Calculated properties

compound; symmetry; theory; remark; total magnetic moment per formula unit [μB]
Mn3AgN; P-4m2; DFT (LDA); -; 0.00
Co5SiB2; I4/mcm; DFT (r2SCAN); the magnetic order is undecided; 5.45
SrMn(CO3)2; P2_1/c; r2SCAN+U; -; 0.00
NiO(OH); Cm; r2SCAN+U; -; 1.0
Li2RhGe; F-43m; DFT-PBE; -; 0.00
WVS3Se; P3m1; hybrid DFT (HSE06); another spin order may be lower; 1.02
MnFeGe; P-3m1; DFT (r2SCAN); -; 1.68
GeSi3C4; Pmc2_1; hybrid DFT (HSE06); -; 0.00
Ba2PtSn; Cmcm; hybrid DFT (HSE06); -; 0.00
Li3Pd2ZnSi2; R3m; DFT (r2SCAN); -; 0.00
GeAsSe; P-3m1; r2SCAN+rVV10; -; 0.00
SrZr(BO3)2; R-3; DFT-PBE; -; 0.00